Simulation summary

We ran PBEsol on monoclinic In5Al3P7As in #8 and found that its cell volume V is 758.5 Å³ and its number of formula units Z is 2.
When HfZrIrW3 in R3m is calculated with MACE-MPA-0 (machine-learned potential), the unit cell volume (hexagonal axes, Z = 3) is 323.6 Å³.